DFT results

Compound, Space group, Theory, Remark, Enthalpy of mixing ΔH_mix from the P21/m end members Nb3AsS6 and Nb3PS6 [meV per atom]
Nb6AsPS12, Pm, PBEsol, doubtful: the cell and its end members may not have kept one structure, 0.508